Simulation summary

Mo₄Co₂C in Fd3̄m was studied in r2SCAN, where its pressure coefficient of the highest-frequency mode equals 3.7 cm-1/GPa, its mode Grüneisen parameter γ(ω_max) equals 1.60, its minimum Grüneisen coefficient of vibrational modes with wavenumbers of at least 50 cm-1 equals 1.0 and its B_0 equals 284 GPa.